Simulation summary

Task: estimate the DFT-r2SCAN result for AcMgOsO₆ in P312, No. 149.
Answer: theoretical bandgap 0.1 eV

Task: estimate the HSE06, corrected for spin-orbit coupling result for spinel Na₂WO₄.
Answer: theoretical bandgap 6.7 eV

Q: What does DFT-HSE06 give for HfTi₂In in P4/mmm, No. 123?
A: The theoretical bandgap is 0.0 eV.